First-principles data

TeS$_{2}$ in No. 164 | r2SCAN+rVV10 | electron mass m* in the basal (ab) plane 0.14 m_e | electron effective mass along [001] 0.56 m_e